| Formula | Space group | Functional | Reflectance (450 nm) [%] | Reflectance (550 nm) [%] | Reflectance (633 nm) [%] | Reflectance (650 nm) [%] |
|---|---|---|---|---|---|---|
| ZrPdBaS3 | P21/m, no. 11 | r²SCAN | 30 | 32 | 31 | 30 |
| Sc6CaSe8 | Fm-3m, no. 225 | r²SCAN | 29 | 15 | 6 | 5 |